First-principles data

Calculations on tetradymite-type Sb₂Te₂Se with revPBE (remark: it relaxed far from the starting structure) yield a unit-cell volume (hexagonal axes) of 661.0 Å³, a number of atoms in the cell of 15 and a volume per atom of 44.07 Å³. With r²SCAN+rVV10, we obtain for CaCu₄P₂ in P4₂/mnm a unit-cell volume (14 atoms) of 196.1 Å³. With r²SCAN+rVV10, we obtain for Bi₁₂SbO₂₀ in I23 a unit-cell volume of 1066 Å³ and a number of formula units Z of 2. With PBE+D3(BJ), we obtain for NaCuF₂ in P4/mmm a unit-cell volume of 47.65 Å³ and a number of formula units Z of 1. Calculations on Ni₈Pd in I4/mmm with r2SCAN meta-GGA yield a unit-cell volume (18 atoms) of 198.9 Å³ and a volume per atom of 11.05 Å³. Calculations on L12 YAl3 in Pm-3m with r2SCAN meta-GGA yield a unit-cell volume of 76.44 Å³, a number of formula units Z of 1 and a volume per atom of 19.11 Å³. With r2SCAN meta-GGA, we obtain for LiCu₃W₄O₁₆ in P1 a unit-cell volume of 265.4 Å³ and a number of formula units Z of 1. With r²SCAN+rVV10, we obtain for Au₅Bi₂Sb₂ in C2/m a unit-cell volume (18 atoms) of 437.4 Å³ and a volume per atom of 24.30 Å³. Calculations on Ca₃Co₂O₆ in C2/m with r2SCAN meta-GGA yield a unit-cell volume of 268.4 Å³, a number of atoms in the cell of 22 and a volume per atom of 12.20 Å³. Calculations on CuZnS₂ in I-42d with r2SCAN meta-GGA yield a unit-cell volume (Z = 4) of 294.2 Å³ and a volume per atom of 18.39 Å³. Calculations on ZnSe in P4₂/mnm with DFT-LDA yield a unit-cell volume (Z = 4) of 181.0 Å³. Calculations on K₂NbI₈ in C2/m with r²SCAN+rVV10 yield a unit-cell volume (Z = 2) of 1029 Å³. With r²SCAN+rVV10, we obtain for RbPo2 in I4/mmm a unit-cell volume of 264.5 Å³ and a number of atoms in the cell of 6. Calculations on Tl3CrCl5 in I4/mcm with DFT (PBE) yield a unit-cell volume (Z = 4) of 1107 Å³. Calculations on RbIF₆ in R-3m with DFT-LDA yield a unit-cell volume (hexagonal axes) of 392.2 Å³ and a number of formula units Z of 3. Calculations on CrTiTaO₆ in P4₂nm with r²SCAN+U yield a unit-cell volume of 193.1 Å³ and a number of formula units Z of 2. With DFT-LDA, we obtain for NbTiN₂ in R3m a unit-cell volume (hexagonal axes, Z = 3) of 147.1 Å³. Calculations on Zn₂BiSbO₆ in R-3 with DFT (PBEsol) yield a unit-cell volume (hexagonal axes, 30 atoms) of 393.7 Å³. With r2SCAN meta-GGA, we obtain for LaMg4Ni2 in I4/mmm a unit-cell volume of 269.8 Å³ and a number of formula units Z of 2. Calculations on VMn₃ in Pm-3m with HSE06 hybrid DFT yield a unit-cell volume of 44.07 Å³, a number of atoms in the cell of 4 and a volume per atom of 11.02 Å³. Calculations on K₂S₂O₇ in Cm with DFT (PBE) yield a unit-cell volume of 442.9 Å³, a number of formula units Z of 2 and a volume per atom of 20.13 Å³. Calculations on PbGeO₄ in I4₁md with DFT (PBE) yield a unit-cell volume (24 atoms) of 295.0 Å³ and a volume per atom of 12.29 Å³. Calculations on CaZn₂SO₆ in R-3 with MACE-MPA-0+D3(BJ) (machine-learned potential) yield a unit-cell volume (hexagonal axes) of 336.4 Å³, a number of formula units Z of 3 and a volume per atom of 11.21 Å³. Calculations on Y₃IrI₃ in P2₁/m with r2SCAN meta-GGA yield a unit-cell volume of 462.7 Å³, a number of formula units Z of 2 and a volume per atom of 33.05 Å³.